Computed values

Crystal; Space group; Method; Remark; Result; experiment
SrDy₂O₄; #62; hybrid DFT (HSE06); 4f levels left out; calculated smallest direct band-gap energy Eg,dir 5.23 eV; -
K₂SrV₄O₁₂; #125; DFT (r2SCAN); -; calculated smallest direct band-gap energy Eg,dir 3.40 eV; -
NbSbO4; Pc; r²SCANh; -; "calculated smallest direct band-gap energy Eg,dir 2.94 eV; calculated Eg (with SOC) 2.72 eV; D_calc 5.67 g/cc; E_compound − E_competing phases 89 meV per atom"; "NbSbO4 (Pna21): band gap = 3.12 eV (powder), band gap = 3.1 eV (powder); NbSbO4 (stibiocolumbite, Pna21): density = 5.728 g/cm³ (calculated from X-ray cell)"
Tl₂Bi₂NpS₆; #12; hybrid DFT (HSE06); -; calculated smallest direct band-gap energy Eg,dir 2.29 eV; -